Simulation summary

- BeCd2MgTe4 (space group Pm): r²SCAN+D4 minimum optical phonon frequency ω_min at the Γ point (imaginary modes negative) 26.06 cm-1, relative permittivity ε_r (electronic contribution, averaged over directions) 6.580, isotropically averaged refractive index n(λ → ∞) 2.565
- monazite lanthanum phosphate, (010) face, top layer O, then O and LaPO, from the bulk band edges: DFT-HSE06 surface ionization energy 8.1 eV
- NiCuV (space group P-6m2), fixed VPtNi cell: DFT-r2SCAN (remark: doubtful) largest on-site spin moment 0.236 Bohr magnetons
- Ta6MgC3S6 (space group C2/m): DFT-r2SCAN density of states at the Fermi level with spin-orbit coupling 0.22 per eV per atom, cohesive energy with SOC 6.57 eV atom⁻¹